Simulation summary

## BNbSe [R-3m, No. 166]
SCAN+rVV10 results
unit cell volume (hexagonal axes): 271.9 Å³
number of formula units Z: 6

## Po2RbSc [R-3m, No. 166]
r²SCAN+rVV10 results
cell volume (hexagonal axes): 433.3 Å³
number of formula units Z: 3

## Li2O6SiW [P4/m, No. 83]
PET-MAD-S 1.6 (machine-learned potential) results
cell volume (10 atoms): 94.45 Å³

## LiHf2S4 (lithium hafnium sulfide) [Fd-3m, No. 227]
r²SCAN+rVV10 results
volume of the unit cell (Z = 8): 1142 Å³
volume per atom: 20.39 Å³

## Pd7In [I4/mmm]
r²SCAN results
unit cell volume (Z = 2): 246.7 Å³

## Cu [Fm-3m]
PBEsol results
cell volume V (4 atoms): 45.71 Å³

## HfTaV2Ge2 (hafnium tantalum vanadium germanide) [P4mm, No. 99]
MS-B86bl results
volume of the unit cell (6 atoms): 93.99 Å³
volume per atom: 15.67 Å³

## BaSrZr2O6 (barium strontium zirconium oxide) [P4/mmm, No. 123]
MACE-MPA-0+D3(BJ) (machine-learned potential) results
unit cell volume: 148.5 Å³
number of formula units Z: 1
volume per atom: 14.85 Å³

## Ba2HO9V3 [P2_1/m, No. 11]
r²SCAN+U results
unit cell volume (30 atoms): 410.4 Å³
volume per atom: 13.68 Å³

## Ba2FN3O [C2/c, No. 15]
r²SCAN+rVV10 results
unit cell volume (Z = 4): 521.6 Å³

## NaTl2AlF6 (sodium thallium aluminum fluoride) [Fm-3m, No. 225]
r²SCAN results
unit cell volume: 573.6 Å³
number of atoms in the cell: 40

## YSc3In2N6 [Pmm2]
PBEsol results
unit-cell volume (12 atoms): 146.4 Å³

## ZrSnO4 [I41md]
rigid-ion Morse (force field) results
volume of the conventional unit cell (24 atoms): 297.6 Å³

## Zn4HfGeO8 [C2/m]
PBEsol results
conventional cell volume (Z = 2): 310.6 Å³

## Pt3P (platinum phosphide) [I-4, No. 82]
PET-OMat-S (machine-learned potential) results
volume of the unit cell (Z = 8): 498.9 Å³

## Ca4MgSb4 [Cmce]
r²SCAN+rVV10 results
unit cell volume: 1041 Å³
number of formula units Z: 4